First-principles data

rhombohedral Lu$_{2}$GaAlO$_{6}$ [R3] was studied in GGA-PBEsol, where its unit cell volume (hexagonal axes) equals 316.5 Å³ and its number of formula units Z equals 3.

Within GGA-PBEsol, cubic ScNbCo$_{4}$ [F$\bar{4}$3m] is found to have a cell volume of 298.9 Å³, a number of formula units Z of 4 and a volume per atom of 12.45 Å³.

cubic Ta$_{3}$As [Pm$\bar{3}$n] was studied in GGA-PBEsol, where its volume of the conventional unit cell (8 atoms) equals 132.7 Å³.

tetragonal ZrMoC$_{2}$ [P4/mmm] was studied in r2SCAN meta-GGA, where its volume of the conventional unit cell equals 46.32 Å³ and its number of atoms in the cell equals 4.

Within r2SCAN+rVV10, Mg4SbBr5 [C2/m] is found to have a volume of the conventional unit cell (Z = 2) of 534.4 Å³ and a volume per atom of 26.72 Å³.

Within r2SCAN+U, CoTi7V16O32 [I-42m] is found to have a cell volume V (Z = 2) of 1230 Å³.

Within r2SCAN+rVV10, monoclinic CuScTe$_{2}$ [C2/m] is found to have a unit-cell volume (Z = 4) of 400.0 Å³ and a volume per atom of 25.00 Å³.

Within GGA-PBEsol, orthorhombic AgAuSn$_{8}$ [C222] is found to have a unit cell volume of 498.7 Å³ and a number of atoms in the cell of 20.